Simulation summary

compound	symmetry	case	functional	remark	result	experiment
BiZnIr	I4/mmm	-	r2SCAN	-	energy above the convex hull 137 meV atom⁻¹; E_coh 3.67 eV/atom; total density of states (TDOS) at E_F 0.37 per eV per atom; bare Sommerfeld coefficient 2.64 mJ/(mol K²); volumetric mass density 13.65 g/cm³; formation energy with SOC 0.032 eV/atom	-
PaCo2Ir	P4/mmm	-	r2SCAN	-	energy above the convex hull 77 meV atom⁻¹; E_coh 6.15 eV/atom; total density of states (TDOS) at E_F 0.53 per eV per atom; bare Sommerfeld coefficient 4.96 mJ/(mol K²); volumetric mass density 15.03 g/cm³; formation energy with SOC -0.439 eV/atom	-
Cu2PrLaO6	R-3	SL with (m, n) = (2, 2)	PBEsol+DMFT	-	γ 6.78 mJ/(mol K²)	-
BaPd	Pnma	-	r2SCAN	-	energy above the convex hull 23 meV atom⁻¹; E_coh 3.63 eV/atom; total density of states (TDOS) at E_F 0.16 per eV per atom; bare Sommerfeld coefficient 0.74 mJ/(mol K²); volumetric mass density 6.62 g/cm³	-
IrPdZnGa	F-43m	-	r2SCAN	-	energy above the convex hull 42 meV atom⁻¹; E_coh 4.37 eV/atom; total density of states (TDOS) at E_F 0.39 per eV per atom; bare Sommerfeld coefficient 3.68 mJ/(mol K²); volumetric mass density 12.98 g/cm³; formation energy with SOC -0.473 eV/atom	-
Sn3Sc5As	P63/mcm	-	r2SCAN	-	energy above the convex hull 0.0 meV atom⁻¹; E_coh 4.57 eV/atom; total density of states (TDOS) at E_F 0.33 per eV per atom; bare Sommerfeld coefficient 7.02 mJ/(mol K²); volumetric mass density 5.43 g/cm³; formation energy with SOC -0.931 eV/atom	-
Ga4Au3PdBa2	P-4m2	-	r2SCAN	-	energy above the convex hull 21 meV atom⁻¹; E_coh 3.63 eV/atom; total density of states (TDOS) at E_F 0.54 per eV per atom; bare Sommerfeld coefficient 12.7 mJ/(mol K²); volumetric mass density 9.27 g/cm³; formation energy with SOC -0.666 eV/atom	-
Sc3Zr3MnSb2	P-62m	at 1 GPa	PBEsol+DMFT	-	γ 39.753 mJ/(mol K²)	-
Ba2Cs2OTe2	I4/mmm	-	a learned potential, harmonic, on a structure that the potential relaxed and DFT didn't	-	upper edge divided by lower edge of the lowest-frequency gap in the phonon spectrum computed with a machine-learning force field (1 without a gap) 1; zero-point energy from a machine-learned potential 17.5 meV atom⁻¹; S_vib (298 K, MLIP) 345.8 J/(mol K)	-
NiPd2Co5	R3m	-	PBEsol+DMFT	-	γ 145.04 mJ/(mol K²)	-
Sr2Cu3GaGe4	P-4m2	-	r2SCAN	-	energy above the convex hull 18 meV atom⁻¹; E_coh 3.75 eV/atom; total density of states (TDOS) at E_F 0.33 per eV per atom; bare Sommerfeld coefficient 7.7 mJ/(mol K²); volumetric mass density 6.39 g/cm³	-
VYO4	P2/c	-	PBEsol	doubtful: it relaxed to a cell whose proportions differ from the given one's by over 8%	min. optical phonon freq. at Γ (imag. as negative) 131.8 cm-1; mean linear expansion coefficient α at room temperature 7.244 ppm/°C; heat-capacity-weighted average of the mode Grüneisen parameters at room temperature 1.209; C_P(T = 300 K) 112.68 J/(mol K); S(298.15 K) 108.90 J/(mol K)	VYO4 (I41/amd): linear thermal expansion coefficient 7.3 10⁻⁶/K; VYO4 (zircon, I41/amd): heat capacity 115 J/(mol K) (298 K)
PtNb	Pmma	-	r2SCAN	-	constant-volume heat capacity at 50 K 15.6 J/(mol K); constant-volume heat capacity at 100 K 34.6 J/(mol K); constant-volume heat capacity at 200 K 45.2 J/(mol K); constant-volume heat capacity at 298 K 47.6 J/(mol K); constant-volume heat capacity at 600 K 49.4 J/(mol K); constant-volume heat capacity at 1000 K 49.6 J/(mol K)	-
CuTi6C4	Cmcm	-	r2SCAN	-	energy above the convex hull 28 meV atom⁻¹; E_coh 6.47 eV/atom; total density of states (TDOS) at E_F 0.37 per eV per atom; bare Sommerfeld coefficient 9.7 mJ/(mol K²); volumetric mass density 5.14 g/cm³	-
SrAg4Zn	P-6m2	-	r2SCAN	-	energy above the convex hull 19 meV atom⁻¹; E_coh 2.64 eV/atom; total density of states (TDOS) at E_F 0.39 per eV per atom; bare Sommerfeld coefficient 5.46 mJ/(mol K²); volumetric mass density 7.67 g/cm³	-
SnNi2Y	Fm-3m	-	r2SCAN	-	energy above the convex hull 109 meV atom⁻¹; E_coh 4.61 eV/atom; total density of states (TDOS) at E_F 0.70 per eV per atom; bare Sommerfeld coefficient 6.60 mJ/(mol K²); volumetric mass density 8.08 g/cm³; formation energy with SOC -0.433 eV/atom	-
AgPd3Ca6	P21/m	-	r2SCAN	-	energy above the convex hull 81 meV atom⁻¹; E_coh 3.22 eV/atom; total density of states (TDOS) at E_F 0.53 per eV per atom; bare Sommerfeld coefficient 12.6 mJ/(mol K²); volumetric mass density 3.97 g/cm³	-
Mg3NbPd4	P4/mmm	-	r2SCAN	-	energy above the convex hull 31 meV atom⁻¹; E_coh 4.09 eV/atom; total density of states (TDOS) at E_F 0.40 per eV per atom; bare Sommerfeld coefficient 7.44 mJ/(mol K²); volumetric mass density 7.81 g/cm³	-
Pd7V	Fm-3m	-	PBEsol+DMFT	-	γ 31.312 mJ/(mol K²)	-
PtIr2Hf	P4/mmm	-	r2SCAN	-	energy above the convex hull 9 meV atom⁻¹; E_coh 7.52 eV/atom; total density of states (TDOS) at E_F 0.40 per eV per atom; bare Sommerfeld coefficient 3.76 mJ/(mol K²); volumetric mass density 20.3 g/cm³; formation energy with SOC -0.936 eV/atom	-
Gd3WO9B	P63	-	r2SCAN	-	lattice vibrational entropy at 50 K 22 J/(mol K); lattice vibrational entropy at 100 K 77 J/(mol K); lattice vibrational entropy at 200 K 188 J/(mol K); lattice vibrational entropy at 298 K 279 J/(mol K); lattice vibrational entropy at 600 K 480 J/(mol K); lattice vibrational entropy at 1000 K 647 J/(mol K)	-
Ga2Sc3Y	Immm	-	r2SCAN	-	energy above the convex hull 93 meV atom⁻¹; E_coh 4.11 eV/atom; total density of states (TDOS) at E_F 0.52 per eV per atom; bare Sommerfeld coefficient 7.38 mJ/(mol K²); volumetric mass density 4.38 g/cm³	-
VMnF4	Cmmm	-	r²SCAN+U	-	lattice vibrational entropy at 50 K 9.6 J/(mol K); lattice vibrational entropy at 100 K 37.8 J/(mol K); lattice vibrational entropy at 200 K 97.2 J/(mol K); lattice vibrational entropy at 298 K 145.2 J/(mol K); lattice vibrational entropy at 600 K 241.2 J/(mol K); lattice vibrational entropy at 1000 K 315.6 J/(mol K)	-
La4N2S3	C2/c	-	r2SCAN	-	constant-volume heat capacity at 50 K 60.3 J/(mol K); constant-volume heat capacity at 100 K 126.0 J/(mol K); constant-volume heat capacity at 200 K 181.8 J/(mol K); constant-volume heat capacity at 298 K 201.6 J/(mol K); constant-volume heat capacity at 600 K 217.8 J/(mol K); constant-volume heat capacity at 1000 K 222.3 J/(mol K)	-